{"compound": "Y8CTe4S3", "space_group": "R-3m", "method": "r2SCAN", "enthalpy of formation [eV/atom]": -1.74}
{"compound": "Sr3P4", "space_group": "Fdd2, orthorhombic", "system": "sulfur replacing phosphorus, at (0.09, 0.17, 0.99) on the 16b Wyckoff position", "method": "r2SCAN+rVV10 with HSE06 band edges", "number of unpaired spins in charge state +1": 0.00, "number of unpaired spins in charge state 0": 1, "number of unpaired spins in charge state -1": 0.00}
{"compound": "FeRh(100)/Ba3P4(100)", "method": "r2SCAN+rVV10", "remark": "this method failed a lab check: work of separation", "ideal work of separation [J/m²]": 2.84}
{"compound": "Sr4BiAsO", "space_group": "I4mm, tetragonal", "system": "positive charge carriers (holes)", "method": "HSE06+SOC", "Seebeck coefficient at 300 K and a carrier concentration of 1e+18 cm⁻³ [μV K⁻¹]": 433, "Seebeck coefficient at 300 K and a carrier concentration of 1e+19 cm⁻³ [μV K⁻¹]": 239, "Seebeck coefficient at 300 K and a carrier concentration of 1e+20 cm⁻³ [μV K⁻¹]": 70, "Seebeck coefficient at 300 K and a carrier concentration of 1e+21 cm⁻³ [μV K⁻¹]": 25}
{"compound": "MgYGaSn", "space_group": "Pmmm, orthorhombic", "method": "vdW-DF3-opt2", "remark": "doubtful: it includes the strain energy of another functional's geometry", "enthalpy of formation [eV/atom]": -0.53}
{"compound": "HfTi2Ni4Sb4", "space_group": "I-42m, tetragonal", "method": "r2SCAN", "remark": "signs depend on the cell's orientation", "linear electro-optic coefficient r41 [pm/V]": 0.21, "linear electro-optic coefficient r63 [pm/V]": 0.14}
{"compound": "LaYV2O8", "space_group": "I-4, tetragonal", "system": "(100) in-plane biaxial strain of -2%", "method": "PBEsol", "static relative permittivity": 17.5}
{"compound": "apatite Ca5(PO4)3F", "method": "HSE06", "enthalpy of formation [eV/atom]": -3.12, "experimental value": "formation enthalpy = -13744 kJ/mol for Ca10(PO4)6F2 (fluoroapatite, single crystal, 298 K)"}
{"compound": "Rb3BAs2", "space_group": "C2/c, monoclinic", "system": "at 3 gigapascals", "method": "r2SCAN", "min. optical phonon freq. at Γ (imag. as negative) [cm^-1]": 47.10}
{"compound": "MgB4O7(210)", "space_group": "Cmcm, orthorhombic", "system": "outermost layer BO (out of B3O6), subsurface BO, B2O5 (out of B3O6) and Mg, from the bulk band edges", "method": "r2SCAN", "surface IP [eV]": 7.13}
{"compound": "FeCo3B4", "space_group": "Pm", "method": "r2SCAN", "electron occupation of the 3d subshell per iron atom": 6.8, "Fe 3d-band center vs. EF (occupied states) [eV]": -2.72, "electron occupation of the 3d subshell per cobalt atom": 7.8, "Co 3d-band center vs. EF (occupied states) [eV]": -2.32, "electron occupation of the 2p subshell per boron atom": 2.6, "B 2p-band center vs. EF (occupied states) [eV]": -5.71}
{"compound": "rock salt YAs", "method": "LDA", "electronic DOS in a window of about ±0.2 eV centered on the Fermi energy [states/eV per atom]": 0.116, "G_Hill [GPa]": 58.84, "Hill-averaged Young's modulus [GPa]": 145.2, "c11 [GPa]": 222.2, "c12 [GPa]": 25.45, "c44 [GPa]": 41.14}
{"compound": "CsSnBi(110)", "space_group": "Cmc21, orthorhombic", "method": "r2SCAN", "E_surf [J/m²]": 0.29}
{"compound": "C10H8Cl2N2S2Sn", "space_group": "C2/c, monoclinic", "method": "r2SCAN+rVV10", "Cl NQCC (absolute value) [MHz]": 34.6, "highest Cl NQR frequency [MHz]": 17.3}
{"compound": "MnTiO3(01-12)/trigonal SiO2(10-10)", "method": "r2SCAN+rVV10", "minimum distance across the interface d_min [Å]": 1.62}
{"compound": "ZrNb2B6", "space_group": "P6/mmm, hexagonal", "method": "r2SCAN", "Fermi-level density of states [per eV per atom]": 0.25}